Calculated properties

compound  space group  method  unit cell volume [Å³]  number of formula units Z
O₄Ru  C2/c  rev-vdW-DF2  305.9  4